Simulation summary

## CaHgOCl₂ [No. 12]
DD-r2SCANH with spin-orbit coupling results
Eg^dir − Eg (DD-r2SCANH): 0.00 eV